Computed values

| compound | space group | functional | cell volume V (hexagonal axes, 66 atoms) [Å³] |
|---|---|---|---|
| Sc2C3N6 | No. 167 | r2SCAN | 893.8 |